{"compound": "Ru₃ScC", "space_group": "No. 221", "system": "wavelength: 450, thickness: 10", "method": "PBEsol, from the optical spectrum", "intraband plasma frequency [eV]": 4.30}
{"compound": "Li2HgBi", "space_group": "Fm-3m", "method": "r2SCAN+rVV10, from the optical spectrum", "intraband plasma frequency [eV]": 6.60}
{"compound": "Pd₂CsP₂", "space_group": "No. 139", "system": "wavelength: 633, thickness: 10", "method": "PBEsol, from the optical spectrum", "intraband plasma frequency [eV]": 4.78}
{"compound": "Pd₂Sb", "space_group": "No. 225", "method": "r2SCAN, from the optical spectrum", "intraband plasma frequency [eV]": 7.18}
{"compound": "NbPdSn", "space_group": "F-43m", "system": "wavelength: 633, thickness: 10", "method": "PBEsol, from the optical spectrum", "intraband plasma frequency [eV]": 3.33}
{"compound": "ZnLi₂Sb", "space_group": "No. 216", "method": "r2SCAN+rVV10, from the optical spectrum", "intraband plasma frequency [eV]": 5.61}
{"compound": "Zr₂S", "space_group": "No. 164", "method": "r2SCAN+rVV10, from the optical spectrum", "intraband plasma frequency [eV]": 3.09}
{"compound": "Zn₂Cd₄MgCa₃", "space_group": "No. 127", "system": "wavelength: 633, thickness: 10", "method": "PBEsol, from the optical spectrum", "intraband plasma frequency [eV]": 4.12}
{"compound": "Ta2SeS3", "space_group": "P-3m1", "method": "r2SCAN, from the optical spectrum", "intraband plasma frequency [eV]": 3.63}
{"compound": "CaSn2Bi", "space_group": "P4/mmm", "system": "wavelength: 633, thickness: 10", "method": "PBE, from the optical spectrum", "intraband plasma frequency [eV]": 6.89}
{"compound": "MgSrSb₂", "space_group": "No. 129", "method": "r2SCAN, from the optical spectrum", "intraband plasma frequency [eV]": 4.41}
{"compound": "IrPd₂Te₆", "space_group": "No. 162", "method": "r2SCAN+rVV10, from the optical spectrum", "intraband plasma frequency [eV]": 4.47}
{"compound": "BaPtBi", "space_group": "P-6m2", "method": "r2SCAN+rVV10, from the optical spectrum", "intraband plasma frequency [eV]": 3.97}
{"compound": "Re₂Th₂Si₂C", "space_group": "No. 12", "method": "r2SCAN, from the optical spectrum", "intraband plasma frequency [eV]": 1.73}
{"compound": "Al₅Pt₃Si", "space_group": "No. 44", "method": "r2SCAN, from the optical spectrum", "intraband plasma frequency [eV]": 6.84}
{"compound": "Ca2ZnAl3", "space_group": "R-3m", "method": "r2SCAN, from the optical spectrum", "intraband plasma frequency [eV]": 6.04}